Ti<sub>3</sub>S<sub>3</sub>Se<sub>2</sub>Te (R3) was studied in PBEsol+DMFT, where its maximum dynamically screened moment of a d shell in the paramagnetic state equals 0.065 Bohr magnetons, its highest instantaneous on-site magnetic moment of the d electrons equals 1.477 Bohr magnetons and its quasi-particle mass in units of the bare band mass equals 1.111.